Calculated properties

According to r2SCAN+rVV10 shifted to the HSE06 gap, Mn3PtS8 [R-3m] has a theoretical onset above band gap of 0.36 eV, an onset of direct absorption at 10 per μm of 1.50 eV, a direct absorption at 589 nm of 39 per μm and an efficiency of an ideal solar cell 0.5 μm thick by direct absorption of 22.4 %. According to r2SCAN with HSE06 band edges, a Pd substitutional on La in A-La2O3 (Δμ at the growth limit of lowest defect ΔHf) (remark: further charges may be stable) has a formation energy with Fermi level at valence band top (charge +2) of -0.22 eV, a formation energy with Fermi level at valence band top (charge +1) of 0.63 eV, a formation energy with Fermi level at valence band top (charge 0) of 2.25 eV, a formation energy with Fermi level at valence band top (charge -1) of 3.61 eV and a formation energy with Fermi level at valence band top (charge -2) of 7.04 eV. At the r2SCAN meta-GGA level, Ni2RhGa [I-4m2] shows an electrons per atom (filled shells, Ga 4p) of 2.4 and a band centre from the Fermi level (filled shells, Ga 4p) of -4.18 eV. At the r2SCAN meta-GGA level, SnSi3 [Cm] (+3% biaxial strain in the (001) plane) shows a volume of 24.4 Å³/atom. At the r2SCAN+rVV10 level, C20H14Br2O2 [P-1] shows a mean Bader charge (C) of 0.09 e, a mean Bader charge (H) of 0.05 e, a mean Bader charge (O) of -1.13 e and a mean Bader charge (Br) of -0.10 e. According to r2SCAN meta-GGA, WRh [Pmma] has a lowest optical phonon at the zone centre (negative if imaginary) of 74.15 cm⁻¹. At the r2SCAN meta-GGA level, Y2CrZnC [P4/mmm] shows a plasma frequency of 2.94 eV, a rms Fermi velocity of 4.66 ×10⁵ m/s, a resistivity times mean free path of 27.6 ×10⁻¹⁶ Ω m², a lowest plasma frequency of 2.72 eV, a highest plasma frequency of 3.35 eV and a resistivity times mean free path along best axis of 21.5 ×10⁻¹⁶ Ω m². According to r2SCAN+rVV10 with HSE06 band edges, Be vacancy in K4BeP2 [R-3m] (in the growth that favours it most) has a formation energy with Fermi level in mid gap of 0.74 eV. At the r2SCAN+SOC level, mobile electrons in Be2(BO3)(OH)·H2O [P1] shows a highest power factor over relaxation time (300 K) of 3.1 ×10¹⁰ W/(m K² s), a highest power factor over relaxation time (600 K) of 8.6 ×10¹⁰ W/(m K² s) and a highest power factor over relaxation time (900 K) of 15 ×10¹⁰ W/(m K² s). According to r2SCAN+rVV10 shifted to the HSE06 gap, CeCl3·7H2O [P-1] has a refractive index at 589 nm (along c) of 1.52, a refractive index at 589 nm (nearly perpendicular to the bc plane) of 1.53 and a refractive index at 589 nm (perpendicular to the ac plane) of 1.55. According to r2SCAN meta-GGA, VO2F [Cc] (300 K) has a frequency below which heat is carried in 100 nm grains (50%) of 113 cm-1 and a frequency below which heat is carried in 100 nm grains (90%) of 497 cm-1. At the r2SCAN meta-GGA level, Er2Cu11Ga6 [R-3m] shows a density of 8.97 g/cm³, an energy above competing phases of 25 meV/atom and a states at Fermi level of 0.35 per eV per atom. At the r2SCAN+rVV10 level, YAsSe4 [P-1] shows a layer spacing in the crystal of 7.01 Å and a shortest contact between layers of 3.62 Å. At the PBEsol+DMFT level, a neutral Co monovacancy (site 2 of 2) in WCo2Pt [I-4m2] (36-atom supercell) shows a largest lasting moment of a d shell in the paramagnet of 0.587 μB and a largest instantaneous moment of a d shell of 1.537 μB. At the r2SCAN meta-GGA level, CeRu2Al10 [Cmcm] shows an elastic constant (C44) of 79.4 GPa, an elastic constant (C55) of 82.9 GPa and an elastic constant (C66) of 66.9 GPa. At the r2SCAN+rVV10 level, TlSnBr2F [P2_1/m] shows an electron mass (along b) of 0.34 m_e, an electron mass (at 15° from a) of 0.44 m_e and an electron mass (at 15° from the normal to the ab plane) of 0.51 m_e.